Computed values

Formula	Space group	Theory	Result
Bi₂Se₃ (bismuth(III) selenide)	No. 58	r2SCAN meta-GGA	volume of the conventional unit cell 948.3 Å³; number of atoms in the cell 30
SnSi4	C2/m	GFN1-xTB (tight binding)	volume of the conventional unit cell 472.1 Å³; number of atoms in the cell 20; volume per atom 23.61 Å³
RbCoF6	R-3m	r2SCAN+rVV10	volume of the conventional unit cell (hexagonal axes) 345.8 Å³; number of atoms in the cell 24
scandium aluminate perovskite	-	rigid-ion Morse (force field)	volume of the conventional unit cell (20 atoms) 189.9 Å³
NbTi	No. 59	DFT (PBE)	volume of the conventional unit cell 71.55 Å³; number of formula units Z 2; volume per atom 17.89 Å³
alpha-stannous oxide	No. 129	optB88-vdW	volume of the conventional unit cell 76.80 Å³; number of formula units Z 2
TiZr₃As₂	No. 31	r2SCAN meta-GGA	volume of the conventional unit cell 226.7 Å³; number of formula units Z 2
Zr2Cr3Si5	P-4m2	r2SCAN meta-GGA	volume of the conventional unit cell 301.4 Å³; number of formula units Z 2; volume per atom 15.07 Å³
PdF₄ (palladium tetrafluoride)	No. 146	r2SCAN meta-GGA	volume of the conventional unit cell (hexagonal axes) 709.2 Å³; number of formula units Z 9; volume per atom 15.76 Å³
ordered AlP₀.₅As₀.₅	No. 156	DFT (PBEsol)	volume of the conventional unit cell (4 atoms) 86.61 Å³; volume per atom 21.65 Å³
Ge₃Sn₅	No. 8	SevenNet-l3i5 (machine-learned potential)	volume of the conventional unit cell 493.7 Å³; number of formula units Z 2
Ca10Ac5P4NI20	P1	r2SCAN meta-GGA	volume of the conventional unit cell (80 atoms) 3166 Å³
SrLa2Re4O12	Pm	r2SCANh	volume of the conventional unit cell 243.6 Å³; number of atoms in the cell 19
Pd₃RhAs₈	No. 148	SevenNet-0 (machine-learned potential)	volume of the conventional unit cell (hexagonal axes, 36 atoms) 670.7 Å³
WNbS₃Se	No. 156	PBE+D3(BJ)	volume of the conventional unit cell 111.5 Å³; number of atoms in the cell 6
YSc5GaN7	Cm	PET-OMat-S+D3(BJ) (machine-learned potential)	volume of the conventional unit cell (28 atoms) 322.3 Å³